Sc₄TaRu₅ in P4/mmm / r2SCAN meta-GGA / mean ε2 over 800–2500 nm (interband only, no Drude term) 15
WPt₂ in I4/mmm / r2SCAN meta-GGA / real permittivity ε′ at 633 nm -13 / imaginary dielectric function ε_2(633 nm) 25
Cs₃KLi₂P₂ in Pm / DFT (PBEsol) / min. optical phonon freq. at Γ (imag. as negative) 39.73 cm-1
Sc₆Au₄AlIn in I4/mmm / vdW-DF3-opt2 / mean atomic volume 19.7 Å³ per atom
CoPtSi in F-43m / r2SCAN meta-GGA / elastic stiffness constant C11 315 GPa / elastic stiffness constant C12 94.6 GPa / elastic stiffness constant C44 66.7 GPa
Ti₄VC₅ in I4/m / r2SCAN meta-GGA / B_0 275 GPa
Cu₃MgV₄O₁₄ in P1 / r2SCAN+U / maximum local magnetic moment 0.67 μ_B / J_s 0.04 T / ferromagnetic stabilization energy relative to the lowest competing magnetic order -10 meV per magnetic atom
Yb(SeO₃)F in P2₁/c / r2SCAN meta-GGA / d_NN(Se–O) 1.68 Å / d_NN(Yb–F) 2.17 Å
Ruddlesden–Popper Sr₃Ti₂O₇, self-trapped electron polaron / r2SCAN meta-GGA (remark: no self-trapped carrier was found) / trapping energy 0.00 eV
SrPa2N4 in Cmcm / r2SCAN meta-GGA / energy above hull (E_hull) 67 meV/atom / cohesive energy per atom 6.52 eV/atom / theoretical density 8.85 g/cc / E_form (SOC) -1.728 eV/atom
NaH₂Cl₃ in P2₁/m / r2SCAN+rVV10 / m_dh* 3.9 m_0 / VB effective density of states at 300 K 1.9e+20 cm^-3 / splitting of the top two valence bands 0.13 eV
ordered GeTe₀.₅S₀.₅ in P2₁/m, at T = 300 K / r2SCAN meta-GGA / third- to second-order force ratio F_3/F_2 in percent at classical thermal displacements 22 / percentage contribution of four-phonon processes to the scattering of heat-carrying phonons 17 / percent of lattice heat conduction due to interband phonon tunneling 17
MnCo5Ga4 in P4/mmm / r2SCAN meta-GGA / net magnetic moment μ 0.48 μB/atom
ordered BaIn₀.₅Ga₁.₅ in Fmmm / optB88-vdW / density of electronic states g(E) within roughly 0.4 eV on either side of the Fermi level 0.638 states/eV per atom
Sc₂Fe₃Al₉ in C2/c / r2SCAN meta-GGA / mean atomic volume 15.2 Å³ per atom
ZnAu₂O₄ in I4₁/a / r2SCAN meta-GGA / m_e* in the ab plane 2.1 m_0 / m_e* along c 1.4 m_0
Ge₃C in R3̄m, +0.8% (0001) biaxial strain / r2SCAN meta-GGA / min. optical phonon freq. at Γ (imag. as negative) 56.84 cm-1
SrLa₂HfO₆ in R3 / r2SCAN meta-GGA / average electron effective mass 0.70 m_0
CsSmCdTe3 in Cmcm / r2SCAN+rVV10 / elastic stiffness constant C11 49.6 GPa / elastic stiffness constant C12 13.1 GPa / elastic stiffness constant C13 9.9 GPa / elastic stiffness constant C22 25.7 GPa / elastic stiffness constant C23 9.4 GPa / elastic stiffness constant C33 62.5 GPa
Al₂SeSI₂ in P1̄ / DFT-LDA (remark: doubtful: it relaxed to a cell whose proportions differ from the given one's by over 8%) / E_f -1.03 eV/atom
Ga₅Al₃PSb₇ in Pmm2 / r2SCAN meta-GGA / E_f -0.26 eV/atom
YTh₃C₂As₂ in R3̄m / r2SCAN with the coupling to phonons / electronic specific heat coefficient γ calculated with r2SCAN 5.44 mJ/(mol K²)
TaZn in P4/mmm / optB88-vdW / mean atomic volume 16.1 Å³ per atom
Lu2Y2GaN5 in R-3m / r2SCAN meta-GGA / mean atomic volume 13.1 Å³ per atom